C10H15Br2Cl3O (space group P21, #4) was studied in r2SCAN+rVV10, where its bulk modulus B equals 12 GPa.

Ba2SrAl2P4 (space group C2/m) was studied in r2SCAN+rVV10, where its bulk modulus B equals 47 GPa.

Within SG4, CsRbLi4As2 (space group Pmm2, #25) is found to have a bulk modulus B of 20 GPa.

Within r²SCAN, TlAgO2 (space group R-3m, #166) is found to have a bulk modulus B of 105 GPa.

Ti4CrMoFe2 (space group P4/mmm, #123) was studied in r²SCAN (remark: doubtful: the cells may be in different spin or electronic states, so their differences needn't come from the stated change), where its bulk modulus B equals 188 GPa.

Within r²SCAN, Rh2Cu2Zn3 (space group R-3m, #166) is found to have a bulk modulus B of 167 GPa.

Sc2InS (space group R-3m, #166) was studied in HSEsol, where its bulk modulus B equals 88 GPa.

Within r²SCAN, Sc2BiSe (space group I41/amd, #141) is found to have a bulk modulus B of 73 GPa.

Within r²SCAN, Al8Hf3N12 (space group P31m, #157) is found to have a bulk modulus B of 182 GPa.

Ag5Ge (space group Cmmm, #65) was studied in r²SCAN, where its bulk modulus B equals 99 GPa.

Ga2SbSe4 (space group P4/nnc, #126) was studied in r2SCAN+rVV10, where its bulk modulus B equals 27 GPa.

Within MACE-MPA-0 (machine-learned potential), Pb6SiS8 (space group F-43m, #216) is found to have a bulk modulus B of 16 GPa.

Within r²SCAN, CaPt2AlSn (space group P4/nmm, #129) is found to have a bulk modulus B of 99 GPa.

Ti5Si2Sb (space group I4/mcm, #140) was studied in r²SCAN, where its bulk modulus B equals 138 GPa.

Within PET-MAD-S 1.6 (machine-learned potential), CuHfN2 (space group I41/amd) is found to have a bulk modulus B of 202 GPa.

Ga4Al2AsP5 (space group Cm, #8) was studied in GGA-PBEsol, where its bulk modulus B equals 83 GPa.

Within r²SCAN, VCrB4 (space group Immm, #71) is found to have a bulk modulus B of 234 GPa.

Within r²SCAN, Cu2BeSnS4 (space group I-42m, #121) is found to have a bulk modulus B of 82 GPa.

CsGaP2 (space group P21, #4) was studied in r²SCAN, where its bulk modulus B equals 35 GPa.

Within r2SCAN+rVV10, In8As7P (space group F-43m, #216) is found to have a bulk modulus B of 61 GPa.

Within GGA-PBEsol, SrPtGa2Si (space group I4mm) is found to have a bulk modulus B of 86 GPa.

Within PET-OMat-S (machine-learned potential), TaZr3CN3 (space group P4mm, #99) is found to have a bulk modulus B of 249 GPa.

BaMgPt (space group P4/nmm) was studied in r²SCAN, where its bulk modulus B equals 33 GPa.

Within r²SCAN, Zr3Co2Ru (space group P4/mmm, #123) is found to have a bulk modulus B of 152 GPa.

Within r²SCAN, Sc2Ir3Al (space group Cmmm, #65) is found to have a bulk modulus B of 200 GPa.

Within PET-MAD-S 1.6 (machine-learned potential), WHf3S4Se4 (space group Cc) is found to have a bulk modulus B of 44 GPa.

Mg3Rh4Sn (space group P4/mmm, #123) was studied in r²SCAN, where its bulk modulus B equals 146 GPa.

Within r²SCAN, BaAu2 (space group P6/mmm, #191) is found to have a bulk modulus B of 51 GPa.

Within r2SCAN+rVV10, La6Ge2AsS3 (space group C2/m, #12) is found to have a bulk modulus B of 71 GPa.

Within r2SCAN+rVV10, Bi2GeTe4 (space group R-3m, #166) is found to have a bulk modulus B of 32 GPa.

Within r²SCAN, BaAgScS3 (space group Pnma, #62) is found to have a bulk modulus B of 57 GPa.

Within r²SCAN, B2 RbF is found to have a bulk modulus B of 37 GPa. When RbF (rock salt, Fm-3m) is measured, the bulk modulus is 26.93 GPa (single crystal, 300 K, isothermal, ultrasonic pulse).